r2SCAN run on BiMg2O2(PO4) (Pnma) finished: highest lattice vibrational frequency = 1149 cm-1, mean phonon frequency = 430 cm-1, Debye temperature from the mean lattice vibrational frequency = 825 K, largest gap in the phonon spectrum = 290 cm-1, zero-point energy = 79.9 meV per atom, specific heat at constant volume at 298 K = 0.456 J/g·K
r2SCAN run on V12Ge3Sb (Pmmm) finished: V 3d partial density of states at the Fermi level per eV per V atom = 1.44, Ge 4s partial density of states at the Fermi level per eV per Ge atom = 0.013, Ge 4p partial density of states at the Fermi level per eV per Ge atom = 0.15, Sb 5s partial density of states at the Fermi level per eV per Sb atom = 0.010, Sb 5p partial density of states at the Fermi level per eV per Sb atom = 0.087
r2SCAN run on Rb4CdU3O12 (Im-3m) finished: computed band-gap energy = 2.19 eV
r2SCAN run on PmCuMgSe3 (P2_1/m) finished: a-axis electron effective mass = 0.31 mₑ, electron effective mass along [010] = 0.39 mₑ, conduction-band effective mass normal to the (001) plane = 1.2 mₑ
r2SCAN run on CrCo3 (Pm-3m) finished: formation enthalpy = 0.32 eV per atom
r2SCAN run on interstitial F at the NiSi(001)/Si(001) interface, incorporated dose: 1.12x10^14 at/cm2 (remark: another sort of site lies lower; a nearly equal site gives another shift; the contact is strongly strained; an idealized interface; this method failed its lab check) finished: ΔE_seg (bulk Si → interface) = -2.06 eV, energy of segregation to the interface from within NiSi = -3.46 eV, transfer energy from bulk Si to bulk NiSi = 1.40 eV
r2SCAN run on Sc4Ni2CuGa (R-3m) finished: imaginary dielectric function ε_2 (interband only) at 3 eV = 9.7, imaginary dielectric function ε_2 (interband only) at 5 eV = 8.7
r2SCAN run on Sc5Co4Ru (P4/mmm) finished: Néel point = 556 K, mean-field critical temperature = 693 K, T_CW = 418 K
r²SCAN+rVV10 run on Ta2MoSe2S4 (P3m1) finished: volume = 20.5 Å3/atom
r2SCAN run on BaPd2In5 (Immm) finished: Ba 5d partial density of states at the Fermi level per eV per Ba atom = 0.31, Pd 4d partial density of states at the Fermi level per eV per Pd atom = 0.15, In 5s partial density of states at the Fermi level per eV per In atom = 0.045, In 5p partial density of states at the Fermi level per eV per In atom = 0.27
r²SCAN+rVV10 run on Ta(110)/DyCl3(010) (remark: this method failed a lab check: work of separation) finished: work of separation = 0.233 J/m²
HSE06 + spin-orbit coupling run on In0.25Al0.25Ga0.5As0.25P0.75/AlAs heterostructure, strained to GaP0.6875Sb0.3125 (110) finished: CBM of AlAs relative to In0.25Al0.25Ga0.5As0.25P0.75 = -0.213 eV, VBM of In0.25Al0.25Ga0.5As0.25P0.75 relative to AlAs = 0.122 eV, computed band gap E_g of In0.25Al0.25Ga0.5As0.25P0.75 = 2.05 eV, computed band gap E_g of AlAs = 1.96 eV
r²SCAN+rVV10 with HSE06 band edges run on InSbSe (Cm), substitutional I impurity at the Se site (I_Se), 2a (0.89, 0, 0.22) (remark: further charges may be stable) finished: full width at half maximum of the emission band at 300 K for hole capture at charge -1 = 0.28 eV
r2SCAN run on filled skutterudite CeFe4P12 finished: elastic stiffness C11 = 375 GPa, elastic stiffness C12 = 65.6 GPa, elastic stiffness C44 = 140 GPa
r2SCAN run on Zr2NiPt (Amm2) finished: electric field gradient V_zz at Ni = 4.15 ×10²¹ V/m², electric field gradient asymmetry η at the nickel nucleus = 0.94, magnitude of C_Q(Ni) = 16.2 MHz, frequency of the uppermost Ni NQR line = 9.24 MHz
r²SCAN+rVV10 run on amorphous 55Al2O3-23.3SiO2-21.7CaO (mol%) (remark: a learned potential made the glass) finished: κ_min (Cahill-Pohl, 300 K) = 1.2 W/(m·K), high-temperature k_min from the Cahill model = 1.5 W/(m·K), longitudinal wave velocity = 6.75 km/s, transverse acoustic velocity = 3.79 km/s
r²SCAN+U run on (110) normal spinel manganese gallate surface, terminated by half a layer of Ga, with O beneath, from the bulk band edges finished: surface ionization potential = 6.05 eV
r2SCAN run on TiCo3, (0001) slab, slab thickness of about 8 Å (remark: doubtful) finished: electronic density of states near the Fermi level (within about 0.2 eV) = 0.973 states/eV per atom, spin polarization near E_F = -71.68 %, largest local magnetic moment (spin contribution) = 1.629 Bohr magnetons
r²SCAN + spin-orbit coupling run on Ba3SeF3 (R-3) finished: r²SCAN bandgap including SOC = 0.50 eV
SevenNet-l3i5 (machine-learned potential) run on Y6Ge3Se2S (C2/m), +1.5% (001) biaxial strain finished: minimum optical phonon frequency ω_min at the Γ point (imaginary modes negative) = 72.64 cm-1
r2SCAN run on ScMgPd4Ga2 (P4/mmm) finished: width of the hyperbolic region = 0.00 eV, average imaginary part of the interband relative permittivity (800–2500 nm) = 12
r²SCAN+rVV10 run on rhombohedral GeTe(11-20)/MgTe2O5(001) finished: work of separation = 0.24 J/m², shortest interatomic distance across the interface = 3.25 angstrom, interfacial dipole shift = 0.16 eV
r2SCAN run on Y2CuAu3 (P4mm) finished: 450 nm reflectance = 45 %, 550 nm reflectance = 50 %, 633 nm reflectance = 56 %, 650 nm reflectance = 56 %
PBEsol+D3 run on zinc-blende cadmium telluride (F-43m), +0.8% strain applied along the [110] axis finished: strain energy per atom = 0.216 meV per atom, axial stress under uniaxial loading (tensile positive) = 0.270 GPa